Simulation summary

r2SCAN+rVV10 gives Tl₃TiCl₇ (space group Cm, No. 8) a formation energy relative to the convex hull of 71 meV atom⁻¹, a cohesive energy per atom of 3.44 eV atom⁻¹, a volumetric mass density of 4.79 g/cm³ and a heat of formation with spin-orbit effects included of -1.473 eV atom⁻¹.